PBEsol predicts that the iron hafnium fluoride FeHfF₆ (R3̄) has a formation enthalpy of -3.13 eV atom⁻¹.